Calculated properties

## Zr₈C₃N₂ (C2/m)
r²SCAN results
bulk modulus B: 161 GPa

## Hf2Mo (C2/m)
HSE results
theoretical band-gap energy: 0.00 eV

## BaPbSe₂ (R3̄m)
r²SCAN results
minimum optical phonon frequency ω_min at the Γ point (imaginary modes negative): 38.47 cm⁻¹

## Ni₈SnAs₂ (P1̄), (100) surface, 12.3 Å slab
DFT-LDA results
work function: 5.01 eV

## V11Co (Immm), (001) surface, 12.3 Å film
r²SCAN results
mean distance to the closest neighbouring atom: 2.463 Å
film thickness t from the outermost nuclear positions: 10.20 Å
shortest interatomic distance d_min: 2.409 Å

## Co₃Ir (Pmmn)
r²SCAN results
density of states at the Fermi level: 0.76 per eV per atom

## beta-Si3N4 (P63/m), interstitial H next to interstitial O
HSE results
remark: shallow levels aren't counted
maximum stable charge: 1 e
q_min (most negative stable charge): -3 e

## TiMn₂ (R3̄m), double counting: fixed, bands: pbesol, kelvin: 600
PBEsol+DMFT at 600 K with a fixed double counting results
proportion of states on the magnetic ions at the poorer edge of the DMFT band gap, defined as 0 if the gap is absent or set by a broad band: 0.00 %
average long-lived magnetic moment of the Mn atoms from DMFT: 0.90 μB

## Ca₆Rh₂Ag (Immm)
r²SCAN results
V/N: 27.8 Å³/atom

## TaGa₂ (P4/mmm)
AM05 results
formation energy: -0.02 eV per atom

## PbSnTe₂ (P4/mmm)
DFT-LDA results
shear modulus (VRH average): 31.08 GPa
polycrystalline Young's modulus (Hill): 77.26 GPa
single-crystal elastic constant C11: 89.93 GPa
single-crystal elastic constant C12: 56.33 GPa
single-crystal elastic constant C13: 3.52 GPa
single-crystal elastic constant C33: 144.4 GPa

## CaIn₂As₂O₇ (R32)
r²SCAN results
density of states effective mass for electrons: 0.97 m_0
effective density of states in the conduction band at room temperature: 2.4e+19 cm^-3
ΔE to next CB: 0.97 eV
hole eff. mass: 3.3 m_0
mh* (DOS): 8.6 m_0
hole effective density of states (Nv) at room temperature: 6.3e+20 cm^-3

## Cu2InAlTe4 (I-42m), Sn on In's site
HSE results
(+1/0) CTL above the VBM: 0.65 eV
(+1/0) CTL below the CBM: 0.54 eV
(0/−1) CTL above the VBM: 0.97 eV
(0/−1) CTL below the CBM: 0.23 eV

## Rb₂SbB₃O₈ (P2₁/c), Hᵢ center
HSE results
(+1/−1) CTL above the VBM: 3.78 eV
(+1/−1) CTL below the CBM: 1.89 eV

## copper(I) orthovanadate (Cu₃VO₄) (I4̄2m), electron transport
r2SCAN with spin–orbit coupling results
remark: The undoped crystal's own electrons and holes change the coefficient by 10 μV/K or more up to 10¹⁹ per cm³ at 600 K and up to 10¹⁹ at 900 K, and the second set's often at heavier doping and lower temperature too. Those values hang on the gap, and on giving electrons and holes the same relaxation time. r2SCAN usually makes a gap too narrow. HSE06 gives these bands a gap of 1.79 eV
peak τ-scaled power factor σS²/τ at 900 K under the constraint abs(S) ≥ 100 μV K⁻¹: 15 ×10¹⁰ W/(m K² s)

## MnNi₃ (C2/m)
r²SCAN results
reflectivity at 450 nm: 54 %
reflectivity at 550 nm: 58 %
reflectivity at 633 nm: 60 %
reflectivity at 650 nm: 61 %

## Cs₂AsTe₃ (P2₁/c), (111̄) surface
the study of adsorption in HSE06+D4 (starting from r2SCAN+rVV10's structures) results
HSE06+D4 adsorption energy of hydrogen: 0.66 eV

## AsAt3 (R-3), at 6 GPa
r2SCAN+D3(BJ) results
theoretical minimum direct band gap: 1.394 eV

## ScIn (P4/mmm)
r²SCAN results
shear modulus: 39.4 GPa
Young's modulus: 100 GPa
Poisson ratio: 0.27
crystal density: 5.96 g/cm³
K: 72.2 GPa
universal anisotropy index A^U: 1.3

## RbNaPbSe₂ (C2/m)
r2SCAN+rVV10 results
dNN(Na–Se): 2.75 Å
dNN(Pb–Se): 2.84 Å
dNN(Rb–Se): 3.34 Å

## Zr3Al (Pm-3m)
r2SCAN0 results
formation energy: -0.28 eV per atom

## In(001) (I4/mmm)/NbRu(101) (P4/mmm)
r2SCAN+rVV10 results
interface separation energy: 2.45 J/m2
shortest interatomic distance across the interface: 2.77 Å
Φ(film) − Φ(substrate): -0.469 eV

## CuGePSe (R3m)
r²SCAN results
V/N: 20.3 Å³/atom

## KLiSeF₆ (P312)
r²SCAN results
formation energy: -2.36 eV per atom